Compound & Functional & Remark & Lattice thermal conductivity at room temperature [W/m·K] \\
\hline
FeHfB glass (atomic ratio Fe:Hf:B = 76:12:12) & r²SCAN & a learned potential made the glass; this method failed its lab check & 0.69 \\
CoFeHf glass (atomic ratio Co:Fe:Hf = 67:21:12) & r²SCAN & a learned potential made the glass; some cells are partly ordered; this method failed its lab check & 0.73 \\
amorphous Fe50Co31B10W9 & r²SCAN & a learned potential made the glass; some cells are partly ordered; this method failed its lab check & 0.79 \\
amorphous Co71P20B9 & r²SCAN & a learned potential made the glass; this method failed its lab check & 0.83 \\
CoNb glass (atomic ratio Co:Nb = 86:14) & r²SCAN & a learned potential made the glass; some cells are partly ordered; this method failed its lab check & 0.92 \\
amorphous Co$_{0.4}$Fe$_{0.29}$Ta$_{0.05}$B$_{0.26}$ & r²SCAN & a learned potential made the glass; this method failed its lab check & 0.77 \\